Computed values

| formula | symmetry | method | result |
|---|---|---|---|
| SrSbO3 | R3, rhombohedral | hybrid DFT (HSE06) | cell volume V (hexagonal axes) 463.5 Å³; number of formula units Z 6 |
| TiVAl2 | P4/mmm | DFT (PBEsol) | unit-cell volume 59.10 Å³; number of formula units Z 1 |
| Ta3MoGe4Si4 | I4mm, tetragonal | DFT (PBE) | cell volume (Z = 2) 367.7 Å³ |
| Ni7Sn | Fm-3m | DFT (PBEsol) | conventional cell volume (Z = 4) 366.6 Å³ |
| Eu6AsO12 | R-3, rhombohedral | DFT (r2SCAN) | conventional cell volume (hexagonal axes) 786.0 Å³; number of atoms in the cell 57 |
| (N2H6)(AsF3)F2 | Ama2 | r2SCAN+rVV10 | unit-cell volume 497.8 Å³; number of formula units Z 4 |
| W2MnFe5B2 | P4/mbm | DFT (r2SCAN) | unit cell volume (Z = 2) 212.2 Å³; volume per atom 10.61 Å³ |
| Cd2Mg2S3Te | Pmmm, orthorhombic | AM05 | cell volume (8 atoms) 169.0 Å³; volume per atom 21.13 Å³ |
| La2CSe | R-3m, rhombohedral | DFT (r2SCAN) | conventional cell volume (hexagonal axes, Z = 3) 298.7 Å³ |
| In2Te3 | I41md | DFT (r2SCAN) | volume of the conventional unit cell 847.1 Å³; number of formula units Z 4; volume per atom 42.35 Å³ |
| Cs2LiScCl6 | R-3m, rhombohedral | DFT (PBE) | unit cell volume (hexagonal axes, Z = 6) 1761 Å³ |
| ZrSn2S6 | R-3, rhombohedral | rVV10 | volume of the unit cell (hexagonal axes) 641.5 Å³; number of formula units Z 3 |
| Mg5IrPd4 | P4/mmm, tetragonal | DFT (PBEsol) | volume of the unit cell (10 atoms) 153.0 Å³ |
| CsKClI | R3m | PET-OMAD-S (machine-learned potential) | cell volume (hexagonal axes) 498.9 Å³; number of formula units Z 3 |
| AgHgAuS2 | P2_1, monoclinic | DFT (r2SCAN) | unit-cell volume (10 atoms) 219.8 Å³ |
| gallium (Ga) | P-1, triclinic | DFT-LDA | volume of the unit cell 52.47 Å³; number of atoms in the cell 3; volume per atom 17.49 Å³ |